Calculated properties

ErZnAsO (P4/nmm) by r2SCAN+rVV10 -> calculated density 8.13 g/cm³, E_hull (compound itself excluded from the hull) -31 meV per atom
ScRh2Sn2 (Pmmn) by r2SCAN -> calculated density 8.46 g/cm³, E_hull (compound itself excluded from the hull) 24 meV per atom, atomisation energy per atom 5.03 eV atom⁻¹, DOS(E_F) 0.31 per eV per atom